{"compound": "Fe3TiO6", "space_group": "P1", "method": "r²SCAN+U", "D_calc [g/cm³]": 5.00, "E_hull (compound itself excluded from the hull) [meV per atom]": 17}
{"compound": "MnCr2S4", "space_group": "P6_3mc, #186", "method": "DFT (r2SCAN)", "D_calc [g/cm³]": 3.78, "E_hull (compound itself excluded from the hull) [meV per atom]": 30, "cohesive energy (E_coh) [eV/atom]": 4.22}